First-principles data

At the r2SCAN level, Mo₂Zn₃N₄ (R3m) shows a net spin moment of 0.00 μ_B/atom.

At the r2SCAN+rVV10 level, a-La₂O₃-ZrO₂ (43.9 mol% La₂O₃, balance ZrO₂) (remark: a learned potential made the glass; this method failed its lab check; its conductivities tend to be low) shows a 600 K thermal conductivity by the Allen-Feldman (AF) method of 0.915 W/m·K.

According to PET-OMat-S (machine-learned potential), LiCuIn2TeSe3 (Cm) has a formation energy of -0.60 eV per atom.

According to PBEsol, a neutral sulfur-on-nickel antisite defect (S_Ni) in Ni₄CoFeS₈ (I4̄m2) (28-atom supercell) has a near-Fermi-level density of states (DOS, window half-width ≈ 0.4 eV) of 0.550 states/eV per atom.

According to r2SCAN, Zr₃Sc₂C₄ (C2/m) has a shear modulus G of 118 GPa, a Young's modulus of 284 GPa, a Poisson's ratio of 0.20, a mass density of 5.21 g/cm3, a bulk modulus of elasticity of 157 GPa and an A^U of 0.06.

According to HSE06, MoV₃Rb₂F₁₂ (R3̄m) has a computed single-spin-channel band gap of 8.37 eV.

At the r2SCAN + spin-orbit coupling level, VMnNi6 (P4/mmm) shows a μ_orb of V (spins ∥ c) of -0.003 μ_B and an orbital moment of V for a-axis magnetisation of -0.002 μ_B.

According to r2SCAN, RhCo₇Sc₈ (Pm3̄m) has a formation energy of -0.39 eV per atom.

According to HSE06, AuCaAs (P6₃mc) (remark: doubtful: it includes the strain energy of another functional's geometry) has a formation energy of -0.94 eV per atom.

At the r2SCAN level, ZnPtY₂ (Fm3̄m) shows a formation energy of -0.84 eV per atom.

According to r2SCAN+rVV10, amorphous SrO/Al₂O₃-doped SiO₂ (13 mol% SrO and 8.1 mol% Al₂O₃) (remark: a learned potential made the glass) has a dielectric constant (electronic part) of 2.37 and a relative permittivity ε_r (static) of 5.77.

According to r2SCAN+rVV10 with HSE06 band edges, a sulfur vacancy defect (Vac_S) in ZrKCsS₃ (C2/c) (Wyckoff 4e, x = 0, y = 0.79, z = 0.25) (remark: further charges may be stable) has a (2+/1+) thermodynamic transition level above the valence band edge of 1.67 eV, a (2+/1+) thermodynamic transition level below the conduction band edge of 1.33 eV, a (1+/0) thermodynamic transition level above the valence band edge of 2.35 eV and a donor ionization energy (1+/0) of 0.65 eV.

At the r2SCAN level, the (100) facet of Ni₅La₉O₁₉ (Fmm2) (remark: may be polar) shows a surface energy γ of 1.81 J/m^2.

According to r2SCAN, Pt₂Ta (Cmcm) (strained +4.5% in shear between [001] and [100]) has a mean NN distance of 2.690 Å, a minimum first-shell distance around Pt of 2.690 Å and a longest Pt–X distance (X = first-shell neighbor) of 3.189 Å.

According to r2SCAN + spin-orbit coupling, GaCdSbSe (R3m) has a spin-splitting energy ΔE (VB) of 0.00 meV and a conduction band spin-splitting energy of 0.00 meV.

At the r2SCAN+rVV10 level, PtAsSe₄ (C2/m) shows a density of states at the Fermi energy of 0.43 per eV per atom.

According to r2SCAN+rVV10, Y₄GeO₈ (C2/m) has an electron effective mass m* of 0.58 mₑ.

At the r2SCAN+rVV10 level, ordered USe₁.₅S₀.₅ (C2/m) shows a V/N of 27.8 Å3/atom.

According to r2SCAN+rVV10, Y2TeS (R-3m) has a nearest-neighbour Y–S distance of 2.73 Å and a nearest-neighbour Y–Te distance of 3.12 Å.

According to r2SCAN, Si₂C₃ (I4̄m2) (P = 10 GPa) has a lattice parameter a of 2.933 Å, a lattice parameter c of 21.08 Å, a mass density of 3.378 g/cm3, a mean NN distance of 1.793 Å, a minimum first-shell distance around Si of 1.830 Å and a longest Si–X distance (X = first-shell neighbor) of 1.838 Å.

According to r2SCAN+rVV10, cubic CoSi₂(111)/orthorhombic IrSi(010) has a separation work of 3.39 J/m^2, a minimum atom–atom distance between film and substrate of 2.26 Å and a contact potential difference Φ(CoSi₂) − Φ(IrSi) of 0.170 eV.

At the r2SCAN level, AlZnCuRu (Pmmm) shows a shear modulus G of 84.6 GPa, a Young's modulus of 219 GPa, a Poisson's ratio of 0.29, a mass density of 8.24 g/cm3, a bulk modulus of elasticity of 176 GPa and an A^U of 1.3.

At the HSE06 + spin-orbit coupling level, p-type carriers in SnHgCu₂S₄ (Pmn2₁) shows a Seebeck coefficient α for a doping density of 1e+18/cm³ at 900 K of 188 μV/K, a Seebeck coefficient α for a doping density of 1e+19/cm³ at 900 K of 502 μV/K, a Seebeck coefficient α for a doping density of 1e+20/cm³ at 900 K of 319 μV/K and a Seebeck coefficient α for a doping density of 1e+21/cm³ at 900 K of 145 μV/K.

At the r2SCAN level, ScZrZnAl (P4mm) shows a principal EFG component V_zz at the Sc site of -0.29 ×10²¹ V/m², an EFG asymmetry (Sc) of 0.00, a magnitude of C_Q(Sc) of 1.54 MHz, a highest zero-field quadrupole resonance frequency of the Sc nuclei of 0.331 MHz, a principal EFG component V_zz at the Zr site of 1.67 ×10²¹ V/m² and an EFG asymmetry (Zr) of 0.00.